tetragonal Pd2IrMgB (P4/mmm, No. 123) was studied in DFT-r2SCAN, where its ε′(633 nm) equals -0.72 and its imaginary part of the dielectric function at 633 nm equals 28.
Within DFT-r2SCAN, Fe3Sb (Fm-3m) is found to have an ε′(633 nm) of -5.0 and an imaginary part of the dielectric function at 633 nm of 23.
Sc3NiAl3Ge2 (P-62m) was studied in DFT-r2SCAN, where its ε′(633 nm) equals 6.6 and its imaginary part of the dielectric function at 633 nm equals 21.
orthorhombic ZnRuY3 (Fmmm, No. 69) was studied in DFT-r2SCAN, where its ε′(633 nm) equals -0.68 and its imaginary part of the dielectric function at 633 nm equals 18.
Within DFT-r2SCAN, orthorhombic Rh5Ti2Ge (Pbam, No. 55) is found to have an ε′(633 nm) of 19 and an imaginary part of the dielectric function at 633 nm of 34.
Heusler GaMnCo2 was studied in DFT-r2SCAN, where its ε′(633 nm) equals 13 and its imaginary part of the dielectric function at 633 nm equals 17.
hexagonal Pt3Zr (P6_3/mmc, No. 194) was studied in DFT-r2SCAN, where its ε′(633 nm) equals 13 and its imaginary part of the dielectric function at 633 nm equals 34.
Within r2SCAN+rVV10, β-AuSe is found to have an ε′(633 nm) of 7.6 and an imaginary part of the dielectric function at 633 nm of 21.
Within DFT-r2SCAN, cubic ordered Hf0.75Zr0.25C (Pm-3m, No. 221) is found to have an ε′(633 nm) of 3.1 and an imaginary part of the dielectric function at 633 nm of 15.
cubic AuPtCaSr (F-43m, No. 216) was studied in DFT-r2SCAN, where its ε′(633 nm) equals 1.1 and its imaginary part of the dielectric function at 633 nm equals 22.
cubic Al4NbY (F-43m, No. 216) was studied in DFT-r2SCAN, where its ε′(633 nm) equals 9.2 and its imaginary part of the dielectric function at 633 nm equals 29.
orthorhombic RuScY2 (Imm2, No. 44) was studied in DFT-r2SCAN, where its ε′(633 nm) equals 1.2 and its imaginary part of the dielectric function at 633 nm equals 16.
hexagonal ZnNi4La (P-6m2, No. 187) was studied in DFT-r2SCAN, where its ε′(633 nm) equals -5.9 and its imaginary part of the dielectric function at 633 nm equals 22.
Y2Ir5B2 (R-3m) was studied in DFT-r2SCAN, where its ε′(633 nm) equals 3.5 and its imaginary part of the dielectric function at 633 nm equals 27.
Within DFT-r2SCAN, tetragonal AlCu4Pt5 (P4/mmm, No. 123) is found to have an ε′(633 nm) of -9.7 and an imaginary part of the dielectric function at 633 nm of 22.
Within DFT-r2SCAN, ScPtGa2 (Cmcm) is found to have an ε′(633 nm) of 0.73 and an imaginary part of the dielectric function at 633 nm of 23.